Computed values

According to PBEsol, ZnHg<sub>2</sub>BeTe<sub>4</sub> (R3m, no. 160) (+2.4% (10-10) biaxial strain, out-of-plane dimension fixed) has an energy relative to the unstrained structure of 11.21 meV/atom and an avg. in-plane stress (+ = tension) of 2.397 GPa. At the r2SCAN level, ordered Mg<sub>0.5</sub>Zn<sub>0.5</sub>O (P-3m1, no. 164) (+1% uniaxial strain parallel to [0001]) shows an energy relative to the unstrained structure of 0.858 meV/atom and a σ (uniaxial, tension positive) of 3.009 GPa. According to LDA, BTe (Fmm2, no. 42) (under +3.38% shear between [010] and [100]) has an energy relative to the unstrained structure of 1.464 meV/atom and a shearing stress (τ) of 0.675 GPa. At the PBEsol level, ScRh4In3 (R-3m) (+6.75% shear strain between [1-100] and [0001]) shows an energy relative to the unstrained structure of 14.13 meV/atom and a shearing stress (τ) of 4.207 GPa. According to PBEsol, CsLiCu2Br4 (I222) (-1% uniaxial strain along [100]) has an energy relative to the unstrained structure of 0.132 meV/atom and a σ (uniaxial, tension positive) of -0.135 GPa. According to PBEsol, CoTa<sub>2</sub> (I4/mcm, no. 140) (+1.6% uniaxial strain parallel to [001]) has an energy relative to the unstrained structure of 3.727 meV/atom and a σ (uniaxial, tension positive) of 4.916 GPa. According to MACE-MPA-0 (machine-learned potential), Co2MnNiB2 (Fmm2) (+2.25% shear strain between [001] and [100]) has an energy relative to the unstrained structure of 1.454 meV/atom and a shearing stress (τ) of 2.343 GPa. According to PET-OMat-S (machine-learned potential), magnesium telluride (R3m, no. 160) ((0001)-plane biaxial strain: +1%) has an energy relative to the unstrained structure of 1.245 meV/atom and an avg. in-plane stress (+ = tension) of 0.583 GPa. At the rigid-ion Morse (force field) level, ZrO2 (Pca21) (-1% biaxial strain in the (010) plane) shows an energy relative to the unstrained structure of 3.915 meV/atom and an avg. in-plane stress (+ = tension) of -5.577 GPa. According to PET-MAD-S 1.6 (machine-learned potential), ordered Ba<sub>0.5</sub>Sr<sub>0.5</sub>ZrO<sub>3</sub> (Imm2, no. 44) (+1% uniaxial strain parallel to [100]) has an energy relative to the unstrained structure of 0.999 meV/atom and a σ (uniaxial, tension positive) of 2.225 GPa. According to SevenNet-l3i5 (machine-learned potential), Au<sub>2</sub>Ag<sub>5</sub> (I4/mmm, no. 139) (+2% (100) biaxial strain, out-of-plane dimension fixed) has an energy relative to the unstrained structure of 9.593 meV/atom and an avg. in-plane stress (+ = tension) of 4.017 GPa. According to PET-OMAD-S+D3(BJ) (machine-learned potential), barium zinc oxide (Cmcm, no. 63) ((010)-plane biaxial strain: -1%) has an energy relative to the unstrained structure of 1.727 meV/atom and an avg. in-plane stress (+ = tension) of -1.870 GPa. At the r2SCAN level, SrHOF (P63mc) (+1.5% shear strain between [1-100] and [11-20]) shows an energy relative to the unstrained structure of 0.183 meV/atom and a shearing stress (τ) of 0.300 GPa. At the SevenNet-l3i5+D3(BJ) (machine-learned potential) level, Cd<sub>4</sub>Mg<sub>2</sub>Se<sub>2</sub>S<sub>3</sub>Te (Cm, no. 8) (under +1.8% shear between [100] and [010]) shows an energy relative to the unstrained structure of 0.431 meV/atom and a shearing stress (τ) of 0.284 GPa. According to PET-OMat-S (machine-learned potential), WC-type niobium(III) nitride (uniaxial [11-20] strain of -3%, laterally clamped) has an energy relative to the unstrained structure of 19.14 meV/atom and a σ (uniaxial, tension positive) of -19.05 GPa. According to r2SCAN, Hg2Cd3S4Se (R3m) (+2% biaxial strain in the (0001) plane) has an energy relative to the unstrained structure of 5.839 meV/atom and an avg. in-plane stress (+ = tension) of 1.760 GPa. According to r2SCAN, zinc orthosilicate-III (under +3% shear between [001] and [010]) has an energy relative to the unstrained structure of 1.476 meV/atom and a shearing stress (τ) of 1.274 GPa. At the PET-MAD-S 1.6 (machine-learned potential) level, C<sub>4</sub>H<sub>7</sub>I<sub>2</sub>NS<sub>2</sub> (Cc, no. 9) (+2.4% uniaxial strain parallel to [010]) shows an energy relative to the unstrained structure of 0.199 meV/atom and a σ (uniaxial, tension positive) of 0.150 GPa. According to MACE-MPA-0 (machine-learned potential), InGa3NP2As (Pmm2) (+3% biaxial strain in the (001) plane) has an energy relative to the unstrained structure of 10.72 meV/atom and an avg. in-plane stress (+ = tension) of 2.829 GPa. According to BEEF-vdW, PdKCsCl<sub>4</sub> (Pmmm, no. 47) (+3% (001) biaxial strain, out-of-plane dimension fixed) has an energy relative to the unstrained structure of 4.297 meV/atom and an avg. in-plane stress (+ = tension) of 0.736 GPa. According to r2SCAN, L12 Ru<sub>3</sub>Nb (Pm-3m, no. 221) (-1.2% uniaxial strain parallel to [110]) (remark: doubtful) has an energy relative to the unstrained structure of 2.246 meV/atom. At the PET-OMat-S (machine-learned potential) level, Al<sub>8</sub>Cu<sub>4</sub>Rh<sub>3</sub>Co (Imm2, no. 44) ((001)-plane biaxial strain: -0.75%) shows an energy relative to the unstrained structure of 1.548 meV/atom and an avg. in-plane stress (+ = tension) of -2.507 GPa. At the SevenNet-0+D3(BJ) (machine-learned potential) level, ordered Cs<sub>0.5</sub>K<sub>0.5</sub>ZnSb<sub>0.75</sub>P<sub>0.25</sub> (Cm, no. 8) (+1.6% uniaxial strain parallel to [001]) shows an energy relative to the unstrained structure of 1.006 meV/atom and a σ (uniaxial, tension positive) of 0.668 GPa. According to vdW-DF-cx, Bi<sub>2</sub>SnSe<sub>2</sub>Te<sub>2</sub> (R3m, no. 160) ((0001)-plane biaxial strain: -1.6%) has an energy relative to the unstrained structure of 3.530 meV/atom and an avg. in-plane stress (+ = tension) of -1.117 GPa. At the PBEsol level, magnesium selenide (P4<sub>2</sub>/mnm, no. 136) (under +3.38% shear between [001] and [110]) shows an energy relative to the unstrained structure of 1.218 meV/atom and a shearing stress (τ) of 0.428 GPa. According to PBEsol+D3, Cu<sub>2</sub>SiS<sub>3</sub> (Imm2, no. 44) ((010)-plane biaxial strain: -1.5%) has an energy relative to the unstrained structure of 4.084 meV/atom and an avg. in-plane stress (+ = tension) of -2.588 GPa. At the rev-vdW-DF2 level, HfSeH<sub>2</sub> (R3m, no. 160) ((0001)-plane biaxial strain: -0.75%) shows an energy relative to the unstrained structure of 1.304 meV/atom and an avg. in-plane stress (+ = tension) of -2.423 GPa. At the PBEsol level, Sn<sub>4</sub>SiCGe<sub>4</sub> (P1, no. 1) ((001)-plane biaxial strain: -1%) shows an energy relative to the unstrained structure of 2.130 meV/atom and an avg. in-plane stress (+ = tension) of -1.334 GPa. According to MACE-MPA-0 (machine-learned potential), GaInBP<sub>3</sub> (P3m1, no. 156) ((0001)-plane biaxial strain: +1%) has an energy relative to the unstrained structure of 1.468 meV/atom and an avg. in-plane stress (+ = tension) of 1.214 GPa. According to PBEsol, K2HgSiSe4 (I-42m) (+1.2% uniaxial strain along [001]) has an energy relative to the unstrained structure of 0.814 meV/atom and a σ (uniaxial, tension positive) of 0.819 GPa. According to LDA, SnSi<sub>5</sub> (Imm2, no. 44) (uniaxial [001] strain of -4.5%, laterally clamped) has an energy relative to the unstrained structure of 19.42 meV/atom and a σ (uniaxial, tension positive) of -6.341 GPa. At the SevenNet-0 (machine-learned potential) level, Ag3CuS2 (I41/a) (+1.6% biaxial strain in the (001) plane) shows an energy relative to the unstrained structure of 1.231 meV/atom and an avg. in-plane stress (+ = tension) of 0.624 GPa.